Simulation summary

When Cr2Ga [I4/mmm] is calculated with r2SCAN, the incompressibility is 98 GPa.
We ran SevenNet-l3i5 (machine-learned potential) on nickel arsenic sulfide [#31] and found that its incompressibility is 96 GPa.
We ran r2SCAN on BaVO3 [Pm-3m] and found that its incompressibility is 187 GPa.
When trivanadium heptoxide [#15] is calculated with r2SCAN+U, the incompressibility is 83 GPa.
When La2Ir4AlGe3 [#115] is calculated with r2SCAN, the incompressibility is 158 GPa.
When In16Ge15RuTe48 [#157] is calculated with r2SCAN+rVV10, the incompressibility is 27 GPa.
We ran r2SCAN on Mg3Au2Al [#71] and found that its incompressibility is 74 GPa.
We ran r2SCAN+U on CoGaRhO4 [#91] and found that its incompressibility is 198 GPa.
When Y2Ag3 [#139] is calculated with r2SCAN, the incompressibility is 77 GPa.
We ran r2SCAN+rVV10 on Cd2ZrF8·6H2O [#15] and found that its incompressibility is 50 GPa.
We ran r2SCAN on CaLaNiCu [#38] and found that its incompressibility is 47 GPa.
When MoSiO5 [#85] is calculated with r2SCAN+rVV10, the incompressibility is 50 GPa.
We ran r2SCAN on Zr3Pt4Sb4 [#121] and found that its incompressibility is 123 GPa.
When rock-salt TiC [Fm-3m] is calculated with r2SCAN, the incompressibility is 264 GPa. In experiments on it, the bulk modulus is 242 GPa (NaCl structure, from elastic constants).
When ScHf2N [#65] is calculated with r2SCAN, the incompressibility is 122 GPa.
We ran SevenNet-0 (machine-learned potential) on SnTiBr6 [#225] and found that its incompressibility is 27 GPa.
When YSc3Cu4 [P4/mmm] is calculated with PBEsol, the incompressibility is 92 GPa.
We ran r2SCAN on Cr2Ni6Pd [#12] and found that its incompressibility is 189 GPa.
We ran r2SCAN on TiCoRhAl [#216] and found that its incompressibility is 191 GPa.
When Ta3VNi2 [#42] is calculated with r2SCAN, the incompressibility is 206 GPa.
When BaCaAl4O8 [#44] is calculated with r2SCAN, the incompressibility is 95 GPa.
We ran r2SCAN on Y3Au4Si4 [Immm] and found that its incompressibility is 119 GPa.
When BaAgZn [P63/mmc] is calculated with r2SCAN, the incompressibility is 34 GPa.
We ran r2SCAN+rVV10 on matlockite-type barium hydride bromide and found that its incompressibility is 35 GPa.